InCu₂F₆ (P1̄, No. 2) | r2SCAN+U | mean Bader charge (Cu): 1.14 e | mean Bader charge (In): 2.21 e | mean Bader charge (F): -0.75 e